Simulation summary

orthorhombic Ba₂LaGaS₅ (space group Cmc2₁) by r2SCAN with spin–orbit coupling → valence spin splitting 0.00 meV, conduction spin splitting 0.00 meV